[DFT-PBEsol] BeMgO2 [Cm, No. 8]: cell volume V = 147.6 Å³, number of formula units Z = 4, volume per atom = 9.227 Å³
[r²SCAN+rVV10] AuCl3Cs [Pm-3m, No. 221]: cell volume V = 133.1 Å³, number of atoms in the cell = 5
[WC] MgS2Te2Zn3 [Pm, No. 6]: cell volume V = 192.5 Å³, number of formula units Z = 1
[revTPSS] tetragonal BCr: cell volume V = 130.4 Å³, number of formula units Z = 8
[GFN1-xTB (tight binding)] Al2Ga3NP4 [R3m, No. 160]: cell volume V (hexagonal axes, Z = 3) = 607.8 Å³, volume per atom = 20.26 Å³
[r²SCAN+rVV10] GeN2SSi [Cc, No. 9]: cell volume V = 292.8 Å³, number of atoms in the cell = 20
[r²SCAN+rVV10] P2Se6Zr [R3, No. 146]: cell volume V (hexagonal axes, Z = 3) = 734.9 Å³
[PBE+D3(BJ)] NbMo3S8 [Pm]: cell volume V = 213.0 Å³, number of formula units Z = 1
[r²SCAN+rVV10] Rb2SiTe3 [C2/m, No. 12]: cell volume V (Z = 4) = 964.6 Å³
[DFT-r2SCAN] cubic HfO3Pb [Pm-3m, No. 221]: cell volume V (5 atoms) = 69.42 Å³
[PET-OMat-S (machine-learned potential)] Cd2Mg2SSe5Zn2 [C2, No. 5]: cell volume V (Z = 2) = 625.5 Å³
[MACE-MPA-0+D3(BJ) (machine-learned potential)] Ga3Al2AsP3Sb [C2]: cell volume V = 888.1 Å³, number of atoms in the cell = 40
[DFT-PBEsol] BeCd2HgTe4 [Pmm2, No. 25]: cell volume V (Z = 1) = 246.6 Å³
[r²SCAN+rVV10] Cl4INa5 [I4/m, No. 87]: cell volume V = 479.4 Å³, number of formula units Z = 2
[DFT-r2SCAN] BaSe6SnY2 [C2/m, No. 12]: cell volume V (Z = 4) = 1074 Å³
[DFT-r2SCAN] AlBe4Pt [F-43m, No. 216]: cell volume V (Z = 4) = 236.6 Å³